{"formula": "MoNbSe2Te2", "sg": "P3m1", "xc": "BEEF-vdW", "conventional cell volume [Å³]": 148.9, "number of formula units Z": 1}
{"formula": "La2Co7", "sg": "R-3m", "xc": "r²SCAN", "conventional cell volume (hexagonal axes) [Å³]": 833.8, "number of formula units Z": 6, "volume per atom [Å³]": 15.44}
{"formula": "HfNbMo4", "sg": "F-43m", "xc": "r²SCAN", "conventional cell volume [Å³]": 420.2, "number of atoms in the cell": 24, "volume per atom [Å³]": 17.51}
{"formula": "K4Na3LiS2Se2", "sg": "Fmm2", "xc": "GGA-PBEsol", "conventional cell volume [Å³]": 1239, "number of atoms in the cell": 48}
{"formula": "ZrCuSi2", "sg": "P4/nmm", "xc": "GGA-PBE", "conventional cell volume (8 atoms) [Å³]": 125.0}
{"formula": "Na6Ni3Sn7O20", "sg": "P21/m", "xc": "r2SCAN+U", "conventional cell volume (72 atoms) [Å³]": 937.4, "volume per atom [Å³]": 13.02}
{"formula": "Zr3TlO", "sg": "Cmcm", "xc": "r²SCAN", "conventional cell volume (20 atoms) [Å³]": 370.2}
{"formula": "half-Heusler TaRuSb", "xc": "LDA", "conventional cell volume (12 atoms) [Å³]": 224.8}
{"formula": "Au2TlInS4", "sg": "P2221", "xc": "GGA-PBEsol", "conventional cell volume (Z = 2) [Å³]": 385.8, "volume per atom [Å³]": 24.11}
{"formula": "In2Ga3Sb2As3", "sg": "Imm2", "xc": "PET-OMAD-S (machine-learned potential)", "conventional cell volume [Å³]": 543.4, "number of atoms in the cell": 20}
{"formula": "Ba2SrY3Ag3In3", "sg": "Imm2", "xc": "HSE", "conventional cell volume [Å³]": 721.9, "number of formula units Z": 2}
{"formula": "AgNiS2", "sg": "P63/mmc", "xc": "r²SCAN", "conventional cell volume [Å³]": 140.0, "number of formula units Z": 2, "volume per atom [Å³]": 17.50}
{"formula": "Sr3B2N4", "sg": "I4/mmm", "xc": "r²SCAN", "conventional cell volume [Å³]": 293.4, "number of atoms in the cell": 18}
{"formula": "Bi2GaO5", "sg": "C2/c", "xc": "r²SCAN", "conventional cell volume (Z = 8) [Å³]": 991.4}
{"formula": "Tl2LiMnH6", "sg": "P-3m1", "xc": "MACE-MPA-0 (machine-learned potential)", "conventional cell volume [Å³]": 131.3, "number of atoms in the cell": 10}
{"formula": "YPtNiIn", "sg": "P63mc", "xc": "r²SCAN", "conventional cell volume [Å³]": 151.8, "number of formula units Z": 2}